1. Cs2TaVBr6 in No. 164: r²SCAN+U+rVV10 volume of the conventional unit cell (10 atoms) 307.8 Å³, volume per atom 30.78 Å³